r²SCAN predicts that Ru2AlSi in Fm-3m (-0.5% [110] uniaxial strain) has a ρ of 8.469 g cm⁻³, a mean distance to the closest neighbouring atom of 2.533 Å, a shortest center-to-vertex distance in the Ru coordination polyhedron of 2.533 Å, a first-shell Ru bond distance (max.) of 2.547 Å and a strain averaged over the two transverse directions of 0.142 %.
r²SCAN predicts that Y2Co3Al in R-3m has a calculated bandgap energy of 0.0 eV.
r²SCAN gives VGa3 in I4/mmm a density of states at the Fermi level of 0.19 per eV per atom.
r²SCAN+rVV10 and r²SCAN gives MoS2 in P-6m2 a hole Fröhlich parameter αh of 0.010, a hole polaron binding energy of 0.50 meV, a polaronic hole mass of 0.85 m0 and an averaged LO-phonon energy ELO of 49 meV.
r²SCAN predicts that Hf2ZrN4 in Cmcm has an electronic part of the relative permittivity (εel) of 10.7, an ε_ionic of 48.5, an optical refractive index of 3.28, a birefringence Δn of 0.456, a reflectance in the transparent region below the gap of 0.283 and an electronic polarizability of 15.3 Å³ per formula unit.
r²SCAN+rVV10 predicts that C14H18N6 in P-1 has an avg. Bader charge (C) of 0.06 e, an avg. Bader charge (H) of 0.01 e and an avg. Bader charge (N) of -0.17 e.
HSE06 gives Sr2NbMoO6 in I4/m a calculated Eg^dir of 1.92 eV, a ρ of 5.92 g cm⁻³ and a decomposition energy ΔEd (compound minus competing phases) of -4 meV/atom.
r²SCAN predicts that CuSn12Si16As3 in P1 has a mean atomic volume of 25 Å³ per atom.
r²SCAN predicts that YbH2P2O7 in C2/c has a real dielectric function ε1(633 nm) of 3.2 and an optical dielectric constant (imaginary part, 633 nm) of 0.08.
r²SCAN gives a Ca2Ni2Zn(100) slab in Immm (t_film = 8.2 Å) an electronic density of states near the Fermi level (within about 0.2 eV) of 0.551 states/eV per atom.
r²SCAN+rVV10 with HSE06 band edges gives the Bi(0001)/La2O2S(0001) interface (remark: this method failed a lab check: a barrier's change between two metals on one substrate) a barrier height ΦBn of 2.43 eV and a barrier height ΦBp of 1.66 eV.
r²SCAN predicts that NbW2Cr in F-43m has an imaginary dielectric function ε2 (interband only) at 0.5 eV of 55, an imaginary dielectric function ε2 (interband only) at 0.75 eV of 41, an imaginary dielectric function ε2 (interband only) at 1 eV of 41, an imaginary dielectric function ε2 (interband only) at 1.25 eV of 42, an imaginary dielectric function ε2 (interband only) at 1.5 eV of 28 and an imaginary dielectric function ε2 (interband only) at 2 eV of 24.